Computed values

| Compound | Symmetry | Method | Heat of formation [eV atom⁻¹] |
|---|---|---|---|
| B5NAs2Sb2 | R3m | MS1 | 0.41 |